{"formula": "BaSbSe₂F", "sg": "P1̄", "case": "hole transport", "xc": "HSE06 with spin–orbit coupling", "thermopower at 900 K for a doping level of 1e+18 cm⁻³ [uV/K]": 767, "thermopower at 900 K for a doping level of 1e+19 cm⁻³ [uV/K]": 569, "thermopower at 900 K for a doping level of 1e+20 cm⁻³ [uV/K]": 370, "thermopower at 900 K for a doping level of 1e+21 cm⁻³ [uV/K]": 170}
{"formula": "orthorhombic silicon disulfide", "case": "electron carriers", "xc": "r2SCAN with spin–orbit coupling", "thermopower at 900 K for a doping level of 1e+18 cm⁻³ [uV/K]": -677, "thermopower at 900 K for a doping level of 1e+19 cm⁻³ [uV/K]": -478, "thermopower at 900 K for a doping level of 1e+20 cm⁻³ [uV/K]": -283, "thermopower at 900 K for a doping level of 1e+21 cm⁻³ [uV/K]": -111}
{"formula": "Bi₄GeTe₇", "sg": "P3̄m1", "case": "electron carriers", "xc": "HSE06 with spin–orbit coupling", "thermopower at 900 K for a doping level of 1e+20 cm⁻³ [uV/K]": -115}
{"formula": "Ag₃(SeO₄)F", "sg": "P4̄3m", "case": "hole transport", "xc": "HSE06 with spin–orbit coupling", "thermopower at 900 K for a doping level of 1e+18 cm⁻³ [uV/K]": 844, "thermopower at 900 K for a doping level of 1e+19 cm⁻³ [uV/K]": 646, "thermopower at 900 K for a doping level of 1e+20 cm⁻³ [uV/K]": 448, "thermopower at 900 K for a doping level of 1e+21 cm⁻³ [uV/K]": 259}
{"formula": "Ba₂LaSnS₅", "sg": "Cmc2₁", "case": "electron carriers", "xc": "r2SCAN with spin–orbit coupling", "remark": "The undoped crystal's own electrons and holes change the coefficient by 10 μV/K or more up to 10²¹ per cm³ at 300 K, up to 10²¹ at 600 K and up to 10²¹ at 900 K, and the second set's often at heavier doping and lower temperature too. Those values, of which some even have their sign reversed, hang on the overlap, and on giving electrons and holes the same relaxation time. r2SCAN can close a real gap. HSE06 gives these bands no gap", "thermopower at 900 K for a doping level of 1e+18 cm⁻³ [uV/K]": 6, "thermopower at 900 K for a doping level of 1e+19 cm⁻³ [uV/K]": 6, "thermopower at 900 K for a doping level of 1e+20 cm⁻³ [uV/K]": 7, "thermopower at 900 K for a doping level of 1e+21 cm⁻³ [uV/K]": 15}
{"formula": "AgTaF₆ (silver hexafluorotantalate)", "sg": "P3̄1c", "case": "hole transport", "xc": "r2SCAN with spin–orbit coupling", "remark": "The holes are so heavy that they may hop rather than move in bands, which the calculation assumes", "thermopower at 900 K for a doping level of 1e+18 cm⁻³ [uV/K]": 873, "thermopower at 900 K for a doping level of 1e+19 cm⁻³ [uV/K]": 674, "thermopower at 900 K for a doping level of 1e+20 cm⁻³ [uV/K]": 476, "thermopower at 900 K for a doping level of 1e+21 cm⁻³ [uV/K]": 276}
{"formula": "In₂MoO₆", "sg": "P4₂/mnm", "case": "electron carriers", "xc": "HSE06 with spin–orbit coupling", "thermopower at 900 K for a doping level of 1e+18 cm⁻³ [uV/K]": -609, "thermopower at 900 K for a doping level of 1e+19 cm⁻³ [uV/K]": -412, "thermopower at 900 K for a doping level of 1e+20 cm⁻³ [uV/K]": -223, "thermopower at 900 K for a doping level of 1e+21 cm⁻³ [uV/K]": -86}
{"formula": "BaSrNF", "sg": "R3m", "case": "hole transport", "xc": "HSE06 with spin–orbit coupling", "remark": "The holes are so heavy that they may hop rather than move in bands, which the calculation assumes", "thermopower at 900 K for a doping level of 1e+18 cm⁻³ [uV/K]": 915, "thermopower at 900 K for a doping level of 1e+19 cm⁻³ [uV/K]": 717, "thermopower at 900 K for a doping level of 1e+20 cm⁻³ [uV/K]": 519, "thermopower at 900 K for a doping level of 1e+21 cm⁻³ [uV/K]": 320}
{"formula": "C8H10K4O13", "sg": "C2", "case": "holes", "xc": "HSE06 with spin–orbit coupling", "remark": "The holes are so heavy that they may hop rather than move in bands, which the calculation assumes", "thermopower at 900 K for a doping level of 1e+18 cm⁻³ [uV/K]": 783, "thermopower at 900 K for a doping level of 1e+19 cm⁻³ [uV/K]": 584, "thermopower at 900 K for a doping level of 1e+20 cm⁻³ [uV/K]": 386, "thermopower at 900 K for a doping level of 1e+21 cm⁻³ [uV/K]": 186}
{"formula": "K2Sn2S5", "sg": "C2/c", "case": "electrons", "xc": "r2SCAN with spin–orbit coupling", "thermopower at 900 K for a doping level of 1e+18 cm⁻³ [uV/K]": -670, "thermopower at 900 K for a doping level of 1e+19 cm⁻³ [uV/K]": -472, "thermopower at 900 K for a doping level of 1e+20 cm⁻³ [uV/K]": -277, "thermopower at 900 K for a doping level of 1e+21 cm⁻³ [uV/K]": -102}
{"formula": "NaNbS₂", "sg": "P6₃/mmc", "case": "hole transport", "xc": "r2SCAN with spin–orbit coupling", "remark": "The undoped crystal's own electrons and holes change the coefficient by 10 μV/K or more up to 10¹⁹ per cm³ at 900 K, and the second set's often at heavier doping and lower temperature too. Those values hang on the gap, and on giving electrons and holes the same relaxation time. r2SCAN usually makes a gap too narrow. HSE06 gives these bands a gap of 1.12 eV", "thermopower at 900 K for a doping level of 1e+19 cm⁻³ [uV/K]": 376, "thermopower at 900 K for a doping level of 1e+20 cm⁻³ [uV/K]": 213, "thermopower at 900 K for a doping level of 1e+21 cm⁻³ [uV/K]": 119}
{"formula": "Ag2AsPSe4", "sg": "P1", "case": "electrons", "xc": "HSE06 with spin–orbit coupling", "thermopower at 900 K for a doping level of 1e+18 cm⁻³ [uV/K]": -707, "thermopower at 900 K for a doping level of 1e+19 cm⁻³ [uV/K]": -509, "thermopower at 900 K for a doping level of 1e+20 cm⁻³ [uV/K]": -316, "thermopower at 900 K for a doping level of 1e+21 cm⁻³ [uV/K]": -141}
{"formula": "ZnGa₂Te₃Se", "sg": "P1", "case": "electron carriers", "xc": "HSE06 with spin–orbit coupling", "thermopower at 900 K for a doping level of 1e+18 cm⁻³ [uV/K]": -525, "thermopower at 900 K for a doping level of 1e+19 cm⁻³ [uV/K]": -335, "thermopower at 900 K for a doping level of 1e+20 cm⁻³ [uV/K]": -190, "thermopower at 900 K for a doping level of 1e+21 cm⁻³ [uV/K]": -96}
{"formula": "Sr₄Cu₂O₇", "sg": "P2₁/c", "case": "electron carriers", "xc": "HSE06 with spin–orbit coupling", "thermopower at 900 K for a doping level of 1e+18 cm⁻³ [uV/K]": -762, "thermopower at 900 K for a doping level of 1e+19 cm⁻³ [uV/K]": -564, "thermopower at 900 K for a doping level of 1e+20 cm⁻³ [uV/K]": -365, "thermopower at 900 K for a doping level of 1e+21 cm⁻³ [uV/K]": -164}
{"formula": "ordered SnSe₀.₂S₀.₈", "sg": "C2/m", "case": "electron carriers", "xc": "r2SCAN with spin–orbit coupling", "remark": "The undoped crystal's own electrons and holes change the coefficient by 10 μV/K or more up to 10¹⁹ per cm³ at 300 K, up to 10²⁰ at 600 K and up to 10²⁰ at 900 K, and the second set's often at heavier doping and lower temperature too. Those values hang on the gap, and on giving electrons and holes the same relaxation time. r2SCAN usually makes a gap too narrow. HSE06 gives these bands a gap of 0.13 eV", "thermopower at 900 K for a doping level of 1e+18 cm⁻³ [uV/K]": -21, "thermopower at 900 K for a doping level of 1e+19 cm⁻³ [uV/K]": -40, "thermopower at 900 K for a doping level of 1e+20 cm⁻³ [uV/K]": -141, "thermopower at 900 K for a doping level of 1e+21 cm⁻³ [uV/K]": -71}
{"formula": "hexagonal GST-225", "sg": "P3̄m1", "case": "electron carriers", "xc": "r2SCAN with spin–orbit coupling", "remark": "The undoped crystal's own electrons and holes change the coefficient by 10 μV/K or more up to 10¹⁸ per cm³ at 300 K, up to 10¹⁹ at 600 K and up to 10²⁰ at 900 K, and the second set's often at heavier doping and lower temperature too. Those values, of which some even have their sign reversed, hang on the gap, and on giving electrons and holes the same relaxation time. r2SCAN usually makes a gap too narrow. HSE06 gives these bands a gap of 0.25 eV", "thermopower at 900 K for a doping level of 1e+21 cm⁻³ [uV/K]": -126}
{"formula": "CaSeF₆", "sg": "R3̄", "case": "hole transport", "xc": "r2SCAN with spin–orbit coupling", "thermopower at 900 K for a doping level of 1e+18 cm⁻³ [uV/K]": 819, "thermopower at 900 K for a doping level of 1e+19 cm⁻³ [uV/K]": 621, "thermopower at 900 K for a doping level of 1e+20 cm⁻³ [uV/K]": 422, "thermopower at 900 K for a doping level of 1e+21 cm⁻³ [uV/K]": 222}
{"formula": "In₆S₇ (hexaindium heptasulfide)", "sg": "P2₁/m", "case": "electron carriers", "xc": "r2SCAN with spin–orbit coupling", "remark": "The undoped crystal's own electrons and holes change the coefficient by 10 μV/K or more up to 10¹⁸ per cm³ at 600 K and up to 10¹⁹ at 900 K, and the second set's often at heavier doping and lower temperature too. Those values hang on the gap, and on giving electrons and holes the same relaxation time. r2SCAN usually makes a gap too narrow. HSE06 gives these bands a gap of 0.81 eV", "thermopower at 900 K for a doping level of 1e+18 cm⁻³ [uV/K]": -130, "thermopower at 900 K for a doping level of 1e+19 cm⁻³ [uV/K]": -336, "thermopower at 900 K for a doping level of 1e+20 cm⁻³ [uV/K]": -230, "thermopower at 900 K for a doping level of 1e+21 cm⁻³ [uV/K]": -78}
{"formula": "ordered ZnSe₀.₈S₀.₂", "sg": "P3m1", "case": "hole transport", "xc": "r2SCAN with spin–orbit coupling", "thermopower at 900 K for a doping level of 1e+18 cm⁻³ [uV/K]": 624, "thermopower at 900 K for a doping level of 1e+19 cm⁻³ [uV/K]": 428, "thermopower at 900 K for a doping level of 1e+20 cm⁻³ [uV/K]": 249, "thermopower at 900 K for a doping level of 1e+21 cm⁻³ [uV/K]": 116}
{"formula": "YAg₃S₃", "sg": "R3̄", "case": "hole transport", "xc": "r2SCAN with spin–orbit coupling", "thermopower at 900 K for a doping level of 1e+18 cm⁻³ [uV/K]": 754, "thermopower at 900 K for a doping level of 1e+19 cm⁻³ [uV/K]": 555, "thermopower at 900 K for a doping level of 1e+20 cm⁻³ [uV/K]": 358, "thermopower at 900 K for a doping level of 1e+21 cm⁻³ [uV/K]": 167}
{"formula": "CdI2-type nickel dioxide", "case": "electron carriers", "xc": "HSE06 with spin–orbit coupling", "thermopower at 900 K for a doping level of 1e+18 cm⁻³ [uV/K]": -788, "thermopower at 900 K for a doping level of 1e+19 cm⁻³ [uV/K]": -590, "thermopower at 900 K for a doping level of 1e+20 cm⁻³ [uV/K]": -393, "thermopower at 900 K for a doping level of 1e+21 cm⁻³ [uV/K]": -207}
{"formula": "TiTa(PO₄)₃", "sg": "R3c", "case": "hole transport", "xc": "HSE06 with spin–orbit coupling", "remark": "The holes are so heavy that they may hop rather than move in bands, which the calculation assumes", "thermopower at 900 K for a doping level of 1e+18 cm⁻³ [uV/K]": 818, "thermopower at 900 K for a doping level of 1e+19 cm⁻³ [uV/K]": 620, "thermopower at 900 K for a doping level of 1e+20 cm⁻³ [uV/K]": 422, "thermopower at 900 K for a doping level of 1e+21 cm⁻³ [uV/K]": 224}
{"formula": "Cs₂NaTlF₆", "sg": "Fm3̄m", "case": "electron carriers", "xc": "HSE06 with spin–orbit coupling", "thermopower at 900 K for a doping level of 1e+18 cm⁻³ [uV/K]": -600, "thermopower at 900 K for a doping level of 1e+19 cm⁻³ [uV/K]": -403, "thermopower at 900 K for a doping level of 1e+20 cm⁻³ [uV/K]": -212, "thermopower at 900 K for a doping level of 1e+21 cm⁻³ [uV/K]": -65}
{"formula": "ZrGeTe₄", "sg": "Cmc2₁", "case": "hole transport", "xc": "HSE06 with spin–orbit coupling", "thermopower at 900 K for a doping level of 1e+18 cm⁻³ [uV/K]": 118, "thermopower at 900 K for a doping level of 1e+19 cm⁻³ [uV/K]": 357, "thermopower at 900 K for a doping level of 1e+20 cm⁻³ [uV/K]": 211, "thermopower at 900 K for a doping level of 1e+21 cm⁻³ [uV/K]": 82}